First-principles data

* Cd5HgO6 (C2/m, monoclinic): SevenNet-0+D3(BJ) (machine-learned potential) mixing enthalpy with respect to C2/c HgO and C2/c CdO 18.00 meV per atom